First-principles data

YAgGe (space group P6̄2m)
functional: PBE
net moment per formula unit: 0.00 μB

ilmenite-type ZnTiO₃
functional: r2SCAN
net moment per formula unit: 0.00 μB

β-TaON (space group P21/c)
functional: optB86b-vdW
net moment per formula unit: 0.00 μB

EuCoZn₄ (space group Pmma)
functional: PBE+U
remark: another spin order may be lower
net moment per formula unit: 7.06 μB